Computed values

According to r2SCAN, harmonic, at constant volume, Ti$_{5}$CN$_{4}$ (R$\bar{3}$m, #166) has a r2SCAN harmonic phonon heat capacity at 298 K of 181 J/(mol K).

At the PBEsol+DMFT level, HfZrVTe6 (R3) shows a γ of 72.846 mJ/(mol K²).

At the r2SCAN level, CuMg2V2O8 (P21/c) shows a constant-volume heat capacity at 50 K of 22 J/(mol K), a constant-volume heat capacity at 100 K of 84 J/(mol K), a constant-volume heat capacity at 200 K of 183 J/(mol K), a constant-volume heat capacity at 298 K of 235 J/(mol K), a constant-volume heat capacity at 600 K of 294 J/(mol K) and a constant-volume heat capacity at 1000 K of 312 J/(mol K).

At the PBEsol+DMFT level, Ti2Te3 (R-3) (-3% biaxial strain in the (10-10) plane) shows a γ of 12.190 mJ/(mol K²).